DFT results

| Compound | Space group | Case | Method | Remark | Result |
|---|---|---|---|---|---|
| ordered Hf0.5Zr0.5O2 | Pc | Y–Ta complex (Y_Hf–Ta_Hf), long-range-ordered alloy | r²SCAN | some electrons of Ta_Hf–Y_Hf(-4) may be the host's own; some electrons of Ta_Hf–Y_Hf(-5) may be the host's own; Ta_Hf–Y_Hf(-5) may not be converged | (5−/4−) thermodynamic transition level above the valence band edge 4.67 eV |
| delafossite AgRhO2 | - | vacancy on the Rh sublattice (V_Rh) | HSE | - | (−/0) thermodynamic transition level above the valence band edge 1.23 eV; (−/0) thermodynamic transition level below the conduction band edge 0.88 eV; (2−/−) thermodynamic transition level above the valence band edge 1.47 eV; (2−/−) thermodynamic transition level below the conduction band edge 0.64 eV; (3−/2−) thermodynamic transition level above the valence band edge 1.73 eV; (3−/2−) thermodynamic transition level below the conduction band edge 0.38 eV |
| MgAgAs-type ScAuSn | - | Au antisite on the Sc site (Au_Sc) | r2SCAN with HSE06 band edges | - | (−/0) thermodynamic transition level above the valence band edge 0.03 eV; (−/0) thermodynamic transition level below the conduction band edge 0.28 eV; (2−/−) thermodynamic transition level above the valence band edge 0.11 eV; (2−/−) thermodynamic transition level below the conduction band edge 0.20 eV |
| monoclinic HfO2 | P21/c | In on Hf's site next to Si on Hf's site | HSE | some electrons of In_Hf–Si_Hf(-2) may be the host's own; some electrons of In_Hf–Si_Hf(-3) may be the host's own | (3−/2−) thermodynamic transition level above the valence band edge 5.29 eV; (3−/2−) thermodynamic transition level below the conduction band edge 0.40 eV |
| BiMgVO5 | P21/c | H interstitial defect (H_i) | r2SCAN with HSE06 band edges | - | (0/+) thermodynamic transition level above the valence band edge 3.21 eV; (0/+) thermodynamic transition level below the conduction band edge 1.19 eV; (−/0) thermodynamic transition level above the valence band edge 3.88 eV; (−/0) thermodynamic transition level below the conduction band edge 0.52 eV |
| RuSbS | P21/c | As substitutional on S (As_S) | r2SCAN with HSE06 band edges | - | (−/0) thermodynamic transition level above the valence band edge 0.07 eV; (−/0) thermodynamic transition level below the conduction band edge 1.47 eV |
| Bi2WO4(TeO3)2 | C2/c | Bi vacancy | r2SCAN+rVV10 with HSE06 band edges | further charges may be stable | (+/2+) thermodynamic transition level above the valence band edge 0.41 eV; (+/2+) thermodynamic transition level below the conduction band edge 3.49 eV; (−/+) thermodynamic transition level above the valence band edge 1.01 eV; (−/+) thermodynamic transition level below the conduction band edge 2.90 eV; (3−/−) thermodynamic transition level above the valence band edge 1.02 eV; (3−/−) thermodynamic transition level below the conduction band edge 2.89 eV |
| a-Si2N2O | - | Si antisite on the N site (Si_N), arithmetic mean over sites | HSE | this method failed its lab check in oxides; a learned potential made the glass | (−/+) thermodynamic transition level above the valence band edge 1.91 eV; (−/+) thermodynamic transition level below the conduction band edge 2.77 eV |
| K8At5Br3 | R-3m | Sr substitutional on K (Sr_K), 6c position, (x, y, z) = (0, 0, 0.26) | HSE | - | (0/+) thermodynamic transition level above the valence band edge 3.85 eV; (0/+) thermodynamic transition level below the conduction band edge 0.16 eV |
| tetragonal zirconia | - | As substitutional on O (As_O) | HSE | further charges may be stable | (−/+) thermodynamic transition level above the valence band edge 3.69 eV; (−/+) thermodynamic transition level below the conduction band edge 2.03 eV |
| Mg2Ge3O8 | C2/m | O vacancy, site 8j at 0.11 0.23 0.87 | DD-RSH-CAM | further charges may be stable | (0/2+) thermodynamic transition level above the valence band edge 4.87 eV; (0/2+) thermodynamic transition level below the conduction band edge 2.34 eV; (2−/0) thermodynamic transition level above the valence band edge 6.72 eV; (2−/0) thermodynamic transition level below the conduction band edge 0.49 eV |
| Tb3Cu3Sb4 | I-43d | Tb vacancy | HSE | 4f levels left out | (−/0) thermodynamic transition level above the valence band edge 0.01 eV; (−/0) thermodynamic transition level below the conduction band edge 0.56 eV; (2−/−) thermodynamic transition level above the valence band edge 0.05 eV; (2−/−) thermodynamic transition level below the conduction band edge 0.52 eV; (3−/2−) thermodynamic transition level above the valence band edge 0.12 eV; (3−/2−) thermodynamic transition level below the conduction band edge 0.46 eV |
| BaZn3V2O8(OH)2 | R-3m | Al substitutional on Zn (Al_Zn) | r2SCAN with HSE06 band edges | further charges may be stable; By its imaginary polar vibration the perfect crystal would distort at 0 K, and these numbers are for the undistorted form | (0/+) thermodynamic transition level above the valence band edge 3.48 eV; (0/+) thermodynamic transition level below the conduction band edge 1.18 eV |
| Zn2MoO4(TeO3) | P21 | Li substitutional on Zn (Li_Zn), position 2a, x/a = 0.02, y/b = 0, z/c = 0.26 | HSE | - | (−/+) thermodynamic transition level above the valence band edge 1.34 eV; (−/+) thermodynamic transition level below the conduction band edge 3.46 eV |